First-principles data

PBEsol+DMFT gives ZnPdRuCa2 [Imm2] a Sommerfeld coefficient γ of 8.040 mJ/(mol K²).

PBEsol+DMFT gives Ru6Hf2C [Fm-3m] a Sommerfeld coefficient γ of 17.433 mJ/(mol K²).

PBEsol+DMFT predicts that NiIrCaP2 [I-4m2] has a Sommerfeld coefficient γ of 8.265 mJ/(mol K²).

PBEsol+DMFT gives MoHf4 [C2/m] a Sommerfeld coefficient γ of 12.825 mJ/(mol K²).

PBEsol+DMFT predicts that SrRu2Ge2 [I4/mmm] has a Sommerfeld coefficient γ of 5.400 mJ/(mol K²).

PBEsol+DMFT predicts that RuNiAl2 [Cmmm] has a Sommerfeld coefficient γ of 2.364 mJ/(mol K²).

PBEsol+DMFT gives CsCl-type CoTi a Sommerfeld coefficient γ of 10.818 mJ/(mol K²).

PBEsol+DMFT predicts that Co3N [P6_322] (biaxially strained by -1.6% in the (10-10) plane) has a Sommerfeld coefficient γ of 40.08 mJ/(mol K²).

PBEsol+DMFT predicts that Ni3CaSi2 [P6/mmm] (biaxially strained by -1% in the (10-10) plane) has a Sommerfeld coefficient γ of 8.556 mJ/(mol K²).

PBEsol+DMFT gives TiTa4C4 [I4/m] (remark: doubtful: differences from other cells or methods may come from unequal k-meshes, smearings or other settings) a Sommerfeld coefficient γ of 12.321 mJ/(mol K²).

PBEsol+DMFT predicts that SnCo4Sc5 [P4/mmm] has a Sommerfeld coefficient γ of 17.04 mJ/(mol K²).

PBEsol+DMFT gives ZrRu2Ge2 [I4/mmm] a Sommerfeld coefficient γ of 4.475 mJ/(mol K²).

PBEsol+DMFT gives Sc2AgCuBa4O8 [I4/mmm] a Sommerfeld coefficient γ of 6.16 mJ/(mol K²).

PBEsol+DMFT predicts that Ni3Pt5Ir [P31m] has a Sommerfeld coefficient γ of 50.058 mJ/(mol K²).

PBEsol+DMFT gives Al2RhFe [P4/mmm] (with the lattice vectors of FeCoAl2) a Sommerfeld coefficient γ of 9.440 mJ/(mol K²).

PBEsol+DMFT predicts that the (001) surface of CoSe2 [Fd-3m] (film thickness 7.2 Å) has a Sommerfeld coefficient γ of 8.040 mJ/(mol K²).